{"compound": "Sc4InSiC2", "space_group": "P-6m2", "method": "DFT-r2SCAN", "unit cell volume (8 atoms) [Å³]": 139.8}
{"compound": "cubic KNbO3", "method": "SevenNet-0+D3(BJ) (machine-learned potential)", "cell volume V [Å³]": 65.72, "number of formula units Z": 1}
{"compound": "intermetallic Li2OsZn3", "space_group": "P-3m1", "method": "DFT-r2SCAN", "conventional cell volume (Z = 1) [Å³]": 81.42}
{"compound": "intermetallic Pd4Ga3Sn", "space_group": "R3", "method": "DFT-r2SCAN", "conventional cell volume (hexagonal axes, 24 atoms) [Å³]": 378.2}
{"compound": "intermetallic Ti3Mn2Pd", "space_group": "P4/mmm", "method": "BLYP", "unit cell volume [Å³]": 87.35, "number of atoms in the cell": 6, "volume per atom [Å³]": 14.56}
{"compound": "intermetallic Ho2Pt", "space_group": "Pnma", "method": "DFT-r2SCAN", "unit-cell volume (12 atoms) [Å³]": 291.0}
{"compound": "NiAu6", "space_group": "R-3m", "method": "PET-OMat-S (machine-learned potential)", "volume of the conventional unit cell (hexagonal axes, Z = 3) [Å³]": 358.0}
{"compound": "MoCu2", "space_group": "Fd-3m", "method": "PET-OMat-S (machine-learned potential)", "unit cell volume [Å³]": 308.9, "number of atoms in the cell": 24}
{"compound": "Sn2O3 (tin oxide)", "space_group": "R-3", "method": "DFT-HSE06", "volume of the conventional unit cell (hexagonal axes, 30 atoms) [Å³]": 565.2, "volume per atom [Å³]": 18.84}
{"compound": "HfNiSi4 (hafnium nickel silicide)", "space_group": "C2/m", "method": "DFT-PBEsol", "unit cell volume (12 atoms) [Å³]": 182.6}
{"compound": "BiGaSe2Te", "space_group": "R3m", "method": "r²SCAN+D3(BJ)", "unit-cell volume (hexagonal axes, Z = 3) [Å³]": 402.3}
{"compound": "ScMo2N3", "space_group": "P3m1", "method": "DFT-r2SCAN", "cell volume V (24 atoms) [Å³]": 250.3, "volume per atom [Å³]": 10.43}
{"compound": "Sr2LaNbO6 (strontium lanthanum niobium oxide)", "space_group": "Fm-3m", "method": "r²SCAN+D3(BJ)-ATM", "conventional cell volume (Z = 4) [Å³]": 633.5}
{"compound": "GaAl3As3Sb", "space_group": "Ima2", "method": "DFT-PBEsol", "conventional cell volume [Å³]": 780.5, "number of formula units Z": 4}
{"compound": "Sr2TiPbO6 (strontium titanium lead oxide)", "space_group": "Fm-3m", "method": "SevenNet-0 (machine-learned potential)", "cell volume V (40 atoms) [Å³]": 552.8}
{"compound": "intermetallic TiBi2", "space_group": "Fddd", "method": "DFT-PBEsol", "cell volume V [Å³]": 1129, "number of atoms in the cell": 48}
{"compound": "FrLiHgS2 (francium lithium mercury sulfide)", "space_group": "I-4m2", "method": "PET-MAD-S 1.6 (machine-learned potential)", "cell volume (Z = 2) [Å³]": 274.9}
{"compound": "In2O3 (indium oxide)", "space_group": "R3m", "method": "DFT-PBEsol", "cell volume (hexagonal axes) [Å³]": 199.9, "number of atoms in the cell": 15}
{"compound": "ScNbAl4", "space_group": "F-43m", "method": "r²SCANh", "conventional cell volume (24 atoms) [Å³]": 398.3}
{"compound": "AuAgCu2In", "space_group": "R3m", "method": "MACE-MPA-0 (machine-learned potential)", "volume of the conventional unit cell (hexagonal axes, 15 atoms) [Å³]": 257.0, "volume per atom [Å³]": 17.13}
{"compound": "ω-Zr", "space_group": "P6/mmm", "method": "DFT-HSE06", "unit-cell volume [Å³]": 69.14, "number of atoms in the cell": 3, "volume per atom [Å³]": 23.05}
{"compound": "TiCr2SiC4", "space_group": "P3m1", "method": "TPSS", "volume of the unit cell [Å³]": 87.65, "number of atoms in the cell": 8}
{"compound": "Cu2ZnTiS4", "space_group": "I-42m", "method": "PET-MAD-S 1.6 (machine-learned potential)", "unit-cell volume [Å³]": 301.1, "number of atoms in the cell": 16}
{"compound": "V4TiC5 (vanadium titanium carbide)", "space_group": "R-3m", "method": "DFT-HSE06", "cell volume (hexagonal axes) [Å³]": 267.2, "number of formula units Z": 3, "volume per atom [Å³]": 8.908}